Calculated properties

optB88-vdW run on CH3Cl (Cmc21, No. 36) finished: unit-cell volume (20 atoms) = 227.9 Å³
MACE-MPA-0 (machine-learned potential) run on O12 Se3 Te1 (P2, No. 3) finished: unit-cell volume (16 atoms) = 193.8 Å³
DFT-r2SCAN run on C4 Ti1 W2 Zr1 (P2/m, No. 10) finished: unit-cell volume (8 atoms) = 86.97 Å³, volume per atom = 10.87 Å³
r²SCAN+SOC run on Pb1 S1 (P63/mmc, No. 194) finished: unit-cell volume (Z = 2) = 106.7 Å³